Simulation summary

At the r2SCAN meta-GGA level, AuNi<sub>4</sub>Lu (F-43m) shows an average atomic basin volume of lutetium from Bader analysis of 12.6 Å^3, an average atomic basin volume of nickel from Bader analysis of 12.1 Å^3 and an average atomic basin volume of gold from Bader analysis of 19.5 Å^3.